{"formula": "tetragonal Ba6P3Sb", "sg": "No. 122", "xc": "r²SCAN", "calculated VBM–CBM gap [eV]": 0.32}
{"formula": "rhombohedral C3SbY2", "sg": "No. 166", "xc": "r²SCAN+rVV10", "ρ_calc [g/cc]": 4.77, "energy relative to competing phases [meV/atom]": 251, "E_coh [eV atom⁻¹]": 6.20, "D(E_F) [per eV per atom]": 0.19}
{"formula": "triclinic AgInSe5Zn3", "sg": "No. 1", "case": "constrained to the AgZn3InS5 lattice", "xc": "HSE06", "remark": "doubtful: a control may not isolate what it is meant to, or may not be quite as described", "calculated VBM–CBM gap [eV]": 2.22}
{"formula": "Y2C3", "sg": "I-43d", "case": "(211) surface, ending in Y over C and C", "xc": "r²SCAN", "workfunction [eV]": 2.72}